Computed values

At the DFT (r2SCAN) level, the (1 1 -2) facet of low-temperature monoclinic barium bismuthate in P21/c shows a surface IP of 5.0 eV.